monoclinic CoRhZrTe₆ (Cm) by r2SCAN+rVV10 => volume of the unit cell 466.2 Å³, number of atoms in the cell 18